First-principles data

When ZnCa$_{2}$N$_{2}$ (I4/mmm, tetragonal) is calculated with DFT (r2SCAN), the isochoric heat capacity C$_{V}$ at T = 50 K is 15.5 J/(mol K), the isochoric heat capacity C$_{V}$ at T = 100 K is 50.0 J/(mol K), the isochoric heat capacity C$_{V}$ at T = 200 K is 87.5 J/(mol K), the isochoric heat capacity C$_{V}$ at T = 298 K is 103.5 J/(mol K), the isochoric heat capacity C$_{V}$ at T = 600 K is 118.5 J/(mol K) and the isochoric heat capacity C$_{V}$ at T = 1000 K is 122.5 J/(mol K).

When Ca (Fm-3m) is measured, the heat capacity is 25 J/(mol K) (fcc). When fcc Ca (Fm-3m, cubic) is calculated with DFT (r2SCAN), the isochoric heat capacity C$_{V}$ at T = 50 K is 11.3 J/(mol K), the isochoric heat capacity C$_{V}$ at T = 100 K is 19.8 J/(mol K), the isochoric heat capacity C$_{V}$ at T = 200 K is 23.5 J/(mol K), the isochoric heat capacity C$_{V}$ at T = 298 K is 24.3 J/(mol K), the isochoric heat capacity C$_{V}$ at T = 600 K is 24.8 J/(mol K) and the isochoric heat capacity C$_{V}$ at T = 1000 K is 24.9 J/(mol K).

When CeNa$_{2}$K$_{2}$O$_{4}$ (C2/m, monoclinic) is calculated with DFT (r2SCAN), the isochoric heat capacity C$_{V}$ at T = 50 K is 37.8 J/(mol K), the isochoric heat capacity C$_{V}$ at T = 100 K is 102.6 J/(mol K), the isochoric heat capacity C$_{V}$ at T = 200 K is 172.8 J/(mol K), the isochoric heat capacity C$_{V}$ at T = 298 K is 197.1 J/(mol K), the isochoric heat capacity C$_{V}$ at T = 600 K is 216.9 J/(mol K) and the isochoric heat capacity C$_{V}$ at T = 1000 K is 221.4 J/(mol K).

When Ruddlesden–Popper Sr3Ti2O7 (I4/mmm) is calculated with DFT (r2SCAN), the isochoric heat capacity C$_{V}$ at T = 50 K is 43 J/(mol K), the isochoric heat capacity C$_{V}$ at T = 100 K is 115 J/(mol K), the isochoric heat capacity C$_{V}$ at T = 200 K is 202 J/(mol K), the isochoric heat capacity C$_{V}$ at T = 298 K is 244 J/(mol K), the isochoric heat capacity C$_{V}$ at T = 600 K is 282 J/(mol K) and the isochoric heat capacity C$_{V}$ at T = 1000 K is 293 J/(mol K).

We ran DFT (r2SCAN) on Sn$_{2}$Ga$_{2}$Ca$_{3}$SiO$_{12}$ (I4$_{1}$/acd, tetragonal) and found that its isochoric heat capacity C$_{V}$ at T = 50 K is 38 J/(mol K), its isochoric heat capacity C$_{V}$ at T = 100 K is 136 J/(mol K), its isochoric heat capacity C$_{V}$ at T = 200 K is 286 J/(mol K), its isochoric heat capacity C$_{V}$ at T = 298 K is 368 J/(mol K), its isochoric heat capacity C$_{V}$ at T = 600 K is 456 J/(mol K) and its isochoric heat capacity C$_{V}$ at T = 1000 K is 482 J/(mol K).

We ran r2SCAN+rVV10 on SnCdAg$_{2}$Se$_{2}$S$_{2}$ (C2, monoclinic) and found that its isochoric heat capacity C$_{V}$ at T = 50 K is 85.6 J/(mol K), its isochoric heat capacity C$_{V}$ at T = 100 K is 136.8 J/(mol K), its isochoric heat capacity C$_{V}$ at T = 200 K is 176.8 J/(mol K), its isochoric heat capacity C$_{V}$ at T = 298 K is 188.8 J/(mol K), its isochoric heat capacity C$_{V}$ at T = 600 K is 196.8 J/(mol K) and its isochoric heat capacity C$_{V}$ at T = 1000 K is 198.4 J/(mol K).

We ran DFT (r2SCAN) on PdSmKO$_{3}$ (C2/m, monoclinic) and found that its isochoric heat capacity C$_{V}$ at T = 50 K is 28.2 J/(mol K), its isochoric heat capacity C$_{V}$ at T = 100 K is 67.2 J/(mol K), its isochoric heat capacity C$_{V}$ at T = 200 K is 108.6 J/(mol K), its isochoric heat capacity C$_{V}$ at T = 298 K is 126.6 J/(mol K), its isochoric heat capacity C$_{V}$ at T = 600 K is 142.8 J/(mol K) and its isochoric heat capacity C$_{V}$ at T = 1000 K is 147.0 J/(mol K).

When Tl2Ti(IO3)6 (R-3) is calculated with DFT (r2SCAN), the isochoric heat capacity C$_{V}$ at T = 50 K is 162 J/(mol K), the isochoric heat capacity C$_{V}$ at T = 100 K is 294 J/(mol K), the isochoric heat capacity C$_{V}$ at T = 200 K is 448 J/(mol K), the isochoric heat capacity C$_{V}$ at T = 298 K is 529 J/(mol K), the isochoric heat capacity C$_{V}$ at T = 600 K is 626 J/(mol K) and the isochoric heat capacity C$_{V}$ at T = 1000 K is 656 J/(mol K).

We ran DFT (r2SCAN) on Ba2AlTaO6 (Fm-3m) and found that its isochoric heat capacity C$_{V}$ at T = 50 K is 29 J/(mol K), its isochoric heat capacity C$_{V}$ at T = 100 K is 81 J/(mol K), its isochoric heat capacity C$_{V}$ at T = 200 K is 159 J/(mol K), its isochoric heat capacity C$_{V}$ at T = 298 K is 197 J/(mol K), its isochoric heat capacity C$_{V}$ at T = 600 K is 234 J/(mol K) and its isochoric heat capacity C$_{V}$ at T = 1000 K is 243 J/(mol K).

We ran r2SCAN+U on GaCoTeO$_{6}$ (P4$_{2}$nm, tetragonal) and found that its isochoric heat capacity C$_{V}$ at T = 50 K is 10.8 J/(mol K), its isochoric heat capacity C$_{V}$ at T = 100 K is 47.7 J/(mol K), its isochoric heat capacity C$_{V}$ at T = 200 K is 114.3 J/(mol K), its isochoric heat capacity C$_{V}$ at T = 298 K is 155.7 J/(mol K), its isochoric heat capacity C$_{V}$ at T = 600 K is 201.6 J/(mol K) and its isochoric heat capacity C$_{V}$ at T = 1000 K is 216.0 J/(mol K).

When AuBa (Pnma, orthorhombic) is calculated with DFT (r2SCAN), the isochoric heat capacity C$_{V}$ at T = 50 K is 38.0 J/(mol K), the isochoric heat capacity C$_{V}$ at T = 100 K is 46.4 J/(mol K), the isochoric heat capacity C$_{V}$ at T = 200 K is 49.0 J/(mol K), the isochoric heat capacity C$_{V}$ at T = 298 K is 49.4 J/(mol K), the isochoric heat capacity C$_{V}$ at T = 600 K is 49.8 J/(mol K) and the isochoric heat capacity C$_{V}$ at T = 1000 K is 49.8 J/(mol K).

When V5Se4 (C2/m) is calculated with DFT (r2SCAN), the isochoric heat capacity C$_{V}$ at T = 50 K is 45.0 J/(mol K), the isochoric heat capacity C$_{V}$ at T = 100 K is 126.9 J/(mol K), the isochoric heat capacity C$_{V}$ at T = 200 K is 190.8 J/(mol K), the isochoric heat capacity C$_{V}$ at T = 298 K is 207.9 J/(mol K), the isochoric heat capacity C$_{V}$ at T = 600 K is 220.5 J/(mol K) and the isochoric heat capacity C$_{V}$ at T = 1000 K is 223.2 J/(mol K).

We ran DFT (r2SCAN) on Ag$_{2}$CaF$_{8}$ (P4/mcc, tetragonal) and found that its isochoric heat capacity C$_{V}$ at T = 50 K is 59 J/(mol K), its isochoric heat capacity C$_{V}$ at T = 100 K is 124 J/(mol K), its isochoric heat capacity C$_{V}$ at T = 200 K is 198 J/(mol K), its isochoric heat capacity C$_{V}$ at T = 298 K is 231 J/(mol K), its isochoric heat capacity C$_{V}$ at T = 600 K is 262 J/(mol K) and its isochoric heat capacity C$_{V}$ at T = 1000 K is 270 J/(mol K).

When Ta3Al2C (P4132) is calculated with DFT (r2SCAN), the isochoric heat capacity C$_{V}$ at T = 50 K is 25.8 J/(mol K), the isochoric heat capacity C$_{V}$ at T = 100 K is 67.8 J/(mol K), the isochoric heat capacity C$_{V}$ at T = 200 K is 108.6 J/(mol K), the isochoric heat capacity C$_{V}$ at T = 298 K is 126.0 J/(mol K), the isochoric heat capacity C$_{V}$ at T = 600 K is 142.8 J/(mol K) and the isochoric heat capacity C$_{V}$ at T = 1000 K is 147.0 J/(mol K).

We ran DFT (r2SCAN) on Ag$_{6}$GeO$_{8}$Se (I4$_{1}$/amd, tetragonal) and found that its isochoric heat capacity C$_{V}$ at T = 50 K is 120 J/(mol K), its isochoric heat capacity C$_{V}$ at T = 100 K is 202 J/(mol K), its isochoric heat capacity C$_{V}$ at T = 200 K is 283 J/(mol K), its isochoric heat capacity C$_{V}$ at T = 298 K is 326 J/(mol K), its isochoric heat capacity C$_{V}$ at T = 600 K is 374 J/(mol K) and its isochoric heat capacity C$_{V}$ at T = 1000 K is 390 J/(mol K).

When BaGaAlTe4 (P4/nbm) is calculated with r2SCAN+rVV10, the isochoric heat capacity C$_{V}$ at T = 50 K is 84.7 J/(mol K), the isochoric heat capacity C$_{V}$ at T = 100 K is 130.2 J/(mol K), the isochoric heat capacity C$_{V}$ at T = 200 K is 158.9 J/(mol K), the isochoric heat capacity C$_{V}$ at T = 298 K is 166.6 J/(mol K), the isochoric heat capacity C$_{V}$ at T = 600 K is 172.9 J/(mol K) and the isochoric heat capacity C$_{V}$ at T = 1000 K is 173.6 J/(mol K).